- orthorhombic CsLuMgSe3 in Cmcm: r²SCAN+rVV10 shifted to the HSE06 gap RI at 589 nm (along a) 2.35, index of refraction along b at a wavelength of 589 nm 2.24, refractive index at 589 nm for light polarized along c 2.33
- rhombohedral AcAg(SeO3)2 in R-3: r²SCAN shifted to the HSE06 gap RI at 589 nm (polarization ⊥ c) 1.95, refractive index at 589 nm for light polarized along c 1.81
- trigonal RbCdRhBr6 in P312: r²SCAN+rVV10 shifted to the HSE06 gap RI at 589 nm (polarization ⊥ c) 2.05, refractive index at 589 nm for light polarized along c 1.98
- In2CrTiF8 in P-1: r²SCAN+U+rVV10 shifted to the HSE06 gap n(589 nm, E nearly ⊥ ac) 1.93, index of refraction at 16° to the a-axis for a wavelength of 589 nm 2.04, refractive index n for 589 nm light polarised at 13° to the c axis 2.23
- orthorhombic Li2ZnBr4 (lithium tetrabromozincate) in Pnma: r²SCAN shifted to the HSE06 gap RI at 589 nm (along a) 1.85, index of refraction along b at a wavelength of 589 nm 1.85, refractive index at 589 nm for light polarized along c 1.88
- triclinic C15H13NO4 in P-1: r²SCAN+rVV10 shifted to the HSE06 gap RI at 589 nm (vibration direction 32° from b) 1.68, refractive index n for 589 nm light polarised at 20° to the c axis 2.01, index of refraction at 25° to the a-axis for a wavelength of 589 nm 2.19
- CdMn3Cl8 in R-3m: r²SCAN+U+rVV10 shifted to the HSE06 gap RI at 589 nm (polarization ⊥ c) 1.87, refractive index at 589 nm for light polarized along c 1.82
- CuNbO3 in R-3: r²SCAN shifted to the HSE06 gap RI at 589 nm (polarization ⊥ c) 3.34, refractive index at 589 nm for light polarized along c 3.06
- orthorhombic CsZnO in Immm: r²SCAN+rVV10 shifted to the HSE06 gap RI at 589 nm (along a) 2.06, index of refraction along b at a wavelength of 589 nm 1.90, refractive index at 589 nm for light polarized along c 1.98
- K3Ac3NpO8 in R-3m: r²SCAN shifted to the HSE06 gap RI at 589 nm (polarization ⊥ c) 1.86, refractive index at 589 nm for light polarized along c 1.75
- K2CaSnTe4 in I-42m: r²SCAN+rVV10 shifted to the HSE06 gap RI at 589 nm (polarization ⊥ c) 2.85, refractive index at 589 nm for light polarized along c 3.03
- monoclinic SrCa3U2N6 in C2/m: r²SCAN shifted to the HSE06 gap refractive index n for 589 nm light polarised at 8° to the c axis 2.46, RI at 589 nm (vibration direction 3° from b) 2.60, index of refraction at 589 nm approximately perpendicular to the bc-plane 2.73
- triclinic MgNi2AsO6 in P1: r²SCAN+U shifted to the HSE06 gap RI at 589 nm (vibration direction 54° from b) 2.13, refractive index n for 589 nm light polarised at 11° to the c axis 2.67, index of refraction at 14° to the a-axis for a wavelength of 589 nm 3.01
- trigonal TlPd2S3 in P-3m1: r²SCAN shifted to the HSE06 gap RI at 589 nm (polarization ⊥ c) 3.73, refractive index at 589 nm for light polarized along c 2.81
- monoclinic SrFe2F6 in C2/m: r²SCAN+U shifted to the HSE06 gap refractive index n for 589 nm light polarised at 3° to the c axis 1.48, index of refraction along b at a wavelength of 589 nm 1.49, index of refraction at 589 nm approximately perpendicular to the bc-plane 1.49
- monoclinic Rb3Sr2UTe6 in C2/m: r²SCAN+rVV10 shifted to the HSE06 gap index of refraction at 33° to the a-axis for a wavelength of 589 nm 2.27, refractive index n for 589 nm light polarised at 7° to the c axis 2.36, RI at 589 nm (vibration direction 32° from b) 2.59
- monoclinic CuFeAlO4 in P21: r²SCAN+U shifted to the HSE06 gap index of refraction along b at a wavelength of 589 nm 2.10, refractive index n for 589 nm light polarised at 10° to the c axis 2.14, index of refraction at 589 nm approximately perpendicular to the bc-plane 2.21
- monoclinic Rb5US5 in C2/m: r²SCAN+rVV10 shifted to the HSE06 gap index of refraction at 17° to the a-axis for a wavelength of 589 nm 2.06, refractive index n for 589 nm light polarised at 38° to the c axis 2.09, index of refraction along b at a wavelength of 589 nm 2.13
- monoclinic NiAu2GeO4 in P2/m: r²SCAN+U shifted to the HSE06 gap n(589 nm, E ⊥ ab) 2.46, RI at 589 nm (along a) 3.07, index of refraction along b at a wavelength of 589 nm 3.09
- tetragonal Fr2HF in I41/amd: r²SCAN+rVV10 shifted to the HSE06 gap RI at 589 nm (polarization ⊥ c) 1.78, refractive index at 589 nm for light polarized along c 1.74
- rhombohedral Rb3Bi3UTe8 in R-3m: r²SCAN+rVV10 shifted to the HSE06 gap RI at 589 nm (polarization ⊥ c) 3.30, refractive index at 589 nm for light polarized along c 2.79
- hexagonal Li3Ta7O19 in P63/m: r²SCAN shifted to the HSE06 gap RI at 589 nm (polarization ⊥ c) 2.17, refractive index at 589 nm for light polarized along c 2.23
- Ag2Pb2NpO6 in C2/m: r²SCAN shifted to the HSE06 gap refractive index at 589 nm for light polarized along c 2.08, refractive index at 589 nm normal to the bc plane 2.16, index of refraction along b at a wavelength of 589 nm 2.21
- KPbSbBr6 in P-31c: r²SCAN+rVV10 shifted to the HSE06 gap RI at 589 nm (polarization ⊥ c) 2.22, refractive index at 589 nm for light polarized along c 2.19
- triclinic K2MoBrCl6 in P1: r²SCAN+U+rVV10 shifted to the HSE06 gap index of refraction at 7° to the a-axis for a wavelength of 589 nm 1.89, RI at 589 nm (vibration direction 29° from b) 1.98, refractive index (589 nm, nearly ⊥ ab plane) 2.29
- tetragonal SrCuSi4O10 (strontium copper tetrasilicate) in P4/ncc: r²SCAN shifted to the HSE06 gap RI at 589 nm (polarization ⊥ c) 1.58, refractive index at 589 nm for light polarized along c 1.55 [observed: refractive index 1.63 (wesselsite, at 589 nm, in the basal plane), refractive index 1.59 (wesselsite, at 589 nm, along c)]
- orthorhombic Ba2BiAlS5 in Cmc21: r²SCAN shifted to the HSE06 gap + SOC RI at 589 nm (along a) 2.83, index of refraction along b at a wavelength of 589 nm 2.70, refractive index at 589 nm for light polarized along c 2.69
- orthorhombic CsAg2SbSe4 in I222: r²SCAN+rVV10 shifted to the HSE06 gap RI at 589 nm (along a) 2.87, index of refraction along b at a wavelength of 589 nm 2.87, refractive index at 589 nm for light polarized along c 2.68
- tetragonal Ca(AsF6)2 (calcium hexafluoroarsenate) in I-42d: r²SCAN shifted to the HSE06 gap RI at 589 nm (polarization ⊥ c) 1.36, refractive index at 589 nm for light polarized along c 1.37
- BaAgCrSe3 in P21/m: r²SCAN shifted to the HSE06 gap index of refraction at 589 nm approximately perpendicular to the bc-plane 3.42, refractive index n for 589 nm light polarised at 4° to the c axis 3.59, index of refraction along b at a wavelength of 589 nm 3.92
- tetragonal Rb2MnF5 in P4/mmm: r²SCAN+U shifted to the HSE06 gap RI at 589 nm (polarization ⊥ c) 1.46, refractive index at 589 nm for light polarized along c 1.42
- SrFeF4 in I4/mcm: r²SCAN+U shifted to the HSE06 gap RI at 589 nm (polarization ⊥ c) 1.52, refractive index at 589 nm for light polarized along c 1.50